Simulation summary

r²SCAN predicts that tetragonal AlHg$_2$AuSe$_4$ (I$\bar{4}$2m) has a cell volume V (Z = 2) of 429.5 Å³ and a volume per atom of 26.84 Å³.
r2SCAN+U gives triclinic Mo$_2$AgO$_7$ (P$\bar{1}$) a cell volume V of 308.8 Å³ and a number of atoms in the cell of 20.
r2SCAN+SOC gives trigonal SnSi$_2$CGe$_2$ (P3m1) a cell volume V of 116.7 Å³ and a number of formula units Z of 1.
PBE predicts that tetragonal Pd$_3$Rh$_2$Fe$_5$ (P4/mmm) has a cell volume V of 136.7 Å³ and a number of formula units Z of 1.
SevenNet-l3i5 (machine-learned potential) gives InGa2Al3P6 (Cm) a cell volume V (Z = 2) of 519.6 Å³ and a volume per atom of 21.65 Å³.
r2SCAN+rVV10 predicts that rhombohedral He$_2$NiO$_2$ (R$\bar{3}$m) has a cell volume V (hexagonal axes) of 375.0 Å³ and a number of formula units Z of 6.
r²SCAN gives rhombohedral Zn$_3$CdGeO$_6$ (R3m) a cell volume V (hexagonal axes) of 389.9 Å³, a number of formula units Z of 3 and a volume per atom of 11.82 Å³.
PBEsol gives Rh3Te2 (Cmcm) a cell volume V (20 atoms) of 352.5 Å³.
LDA predicts that orthorhombic AlCuAgPt (Pmmm) has a cell volume V of 55.44 Å³, a number of atoms in the cell of 4 and a volume per atom of 13.86 Å³.
r²SCAN gives orthorhombic RuCo$_2$ScB$_2$ (Cmmm) a cell volume V (12 atoms) of 131.5 Å³.
MACE-MPA-0 (machine-learned potential) gives orthorhombic Sn$_2$In$_3$Ni$_3$ (Pmm2) a cell volume V (Z = 1) of 166.5 Å³.
r²SCAN predicts that tetragonal SnTiZr$_2$ (P4/mmm) has a cell volume V of 83.36 Å³ and a number of atoms in the cell of 4.
GFN1-xTB (tight binding) predicts that monoclinic TaSi$_5$C$_6$ (Pm) has a cell volume V (12 atoms) of 140.5 Å³ and a volume per atom of 11.71 Å³.
r²SCAN gives tetragonal GaSiO$_3$ (I4$_1$/a) a cell volume V of 2518 Å³ and a number of formula units Z of 32.
SevenNet-0+D3(BJ) (machine-learned potential) predicts that tetragonal tellurium(IV) iodide (I4$_1$/amd) has a cell volume V of 3282 Å³ and a number of formula units Z of 16.
r²SCAN gives Tc2GaAlGe2 (No. 99) a cell volume V (6 atoms) of 85.32 Å³.
MACE-MPA-0 (machine-learned potential) gives tetragonal InAgI$_4$ (I$\bar{4}$) a cell volume V of 571.2 Å³ and a number of formula units Z of 2.
MACE-MPA-0 (machine-learned potential) gives trigonal AlB$_2$N$_2$P (P3m1) a cell volume V of 57.86 Å³ and a number of atoms in the cell of 6.
PBE gives rhombohedral IrLaCa$_2$O$_6$ (R$\bar{3}$) a cell volume V (hexagonal axes, Z = 3) of 432.8 Å³.
PBEsol gives orthorhombic NbTiSi$_4$ (Amm2) a cell volume V (12 atoms) of 171.2 Å³.
r2SCAN+rVV10 predicts that tetragonal barium diazenide (I4/mmm) has a cell volume V (6 atoms) of 108.6 Å³.
r²SCAN predicts that hexagonal iron gallium telluride (P6$_3$/mmc) has a cell volume V (12 atoms) of 246.8 Å³.
PBEsol+D3(BJ) predicts that rhombohedral Sn$_3$In$_3$Sr$_2$BaH$_3$ (R3) has a cell volume V (hexagonal axes) of 833.0 Å³ and a number of formula units Z of 3.
PET-OMat-S (machine-learned potential) predicts that trigonal PbTiCSn (P3m1) has a cell volume V of 85.81 Å³, a number of formula units Z of 1 and a volume per atom of 21.45 Å³.